We ran BEEF-vdW on NaZr2SbTe2 (space group R-3m, No. 166) and found that its cell volume V (hexagonal axes, Z = 3) is 499.0 Å³.

We ran DFT (r2SCAN) on Cs3KGaI5 (space group P1, No. 1) and found that its volume of the conventional unit cell is 524.3 Å³ and its number of formula units Z is 1.

When Zr4HfSiN2 (space group P-6m2, No. 187) is calculated with HSE12s, the volume of the unit cell is 132.0 Å³ and the number of atoms in the cell is 8.

We ran DFT (r2SCAN) on ordered Mg0.4Cd0.6Se0.2Te0.8 (space group Cm, No. 8) and found that its cell volume V is 663.7 Å³ and its number of atoms in the cell is 20.

When pyrite-type ruthenium diselenide is calculated with hybrid DFT (HSE06), the volume of the conventional unit cell (Z = 4) is 208.7 Å³.

When LaIrSiC (space group P4/nmm, No. 129) is calculated with HSEsol, the volume of the unit cell (Z = 2) is 134.8 Å³.

We ran MACE-MPA-0 (machine-learned potential) on Rh8Ni (space group I4/mmm, No. 139) and found that its unit cell volume (Z = 2) is 250.1 Å³.

We ran DFT (r2SCAN) on Ba2TcO3 (space group Immm) and found that its conventional cell volume (12 atoms) is 214.6 Å³ and its volume per atom is 17.88 Å³.

When AlBNAs (space group P-6m2) is calculated with PET-OMAD-S+D3(BJ) (machine-learned potential) (remark: doubtful: it relaxed to a cell whose proportions differ from the given one's by over 8%), the conventional cell volume (Z = 1) is 62.21 Å³ and the volume per atom is 15.55 Å³.

When CaTc2Si2 (space group I4/mmm, No. 139) is calculated with DFT-PBEsol, the conventional cell volume is 169.4 Å³ and the number of atoms in the cell is 10.

We ran DFT (r2SCAN) on ScPd2Pb (space group Fm-3m, No. 225) and found that its cell volume V (16 atoms) is 293.7 Å³.

When Sr6ScCr(BO3)6 (space group R-3, No. 148) is calculated with r2SCAN+U, the volume of the unit cell (hexagonal axes, 96 atoms) is 1143 Å³.

When Ru7IrNi2 (space group P3m1, No. 156) is calculated with DFT (r2SCAN), the unit cell volume is 130.8 Å³ and the number of atoms in the cell is 10.

When Tl2Sr3Pb2F12 (space group Cm, No. 8) is calculated with DFT (r2SCAN), the volume of the conventional unit cell is 703.0 Å³ and the number of formula units Z is 2.

When BaSnNbN3 (space group P21/c) is calculated with DFT (r2SCAN), the unit cell volume (Z = 4) is 416.9 Å³ and the volume per atom is 17.37 Å³.

When GeTa2C2Sn (space group I-4m2, No. 119) is calculated with AM05, the cell volume V is 206.6 Å³ and the number of formula units Z is 2.